Simulation summary

hybrid DFT (HSE06) gives CuLi₂PO₄ in Pmn2₁ a unit cell volume of 162.9 Å³ and a number of atoms in the cell of 16.
r²SCAN+rVV10 gives Zr₂MgNa₂Se₆ in C2/m a unit cell volume (Z = 2) of 538.3 Å³.
DFT (PBE) predicts that Sb₂S₂Te in I4/mmm has a cell volume (Z = 2) of 259.2 Å³ and a volume per atom of 25.92 Å³.
SevenNet-0 (machine-learned potential) predicts that delafossite CuRhO2 in R-3m has a unit cell volume (hexagonal axes, 12 atoms) of 146.4 Å³.